HSE06 with spin–orbit coupling predicts that Ba2CaGa2P4 [C2/m] has a undoped Seebeck coefficient (best conducting, 600 K) of -552 μV/K, a undoped Seebeck coefficient (best conducting, 900 K) of -408 μV/K, a undoped Seebeck coefficient (second, 600 K) of 429 μV/K, a undoped Seebeck coefficient (second, 900 K) of 383 μV/K, a undoped Seebeck coefficient (third, 600 K) of -267 μV/K and a undoped Seebeck coefficient (third, 900 K) of -172 μV/K.